Simulation summary

We ran r2SCAN on trimagnesium diarsenate [P2₁/c] and found that its energy above hull is 7 meV/atom, its cohesive energy is 4.81 eV/atom and its density is 3.39 g/cm³.

We ran r2SCAN on neodymium orthotantalate [P2₁/c] (remark: 4f levels left out) and found that its energy above hull is 17 meV/atom, its density is 8.13 g/cm³ and its formation energy with spin-orbit coupling is -3.462 eV/atom.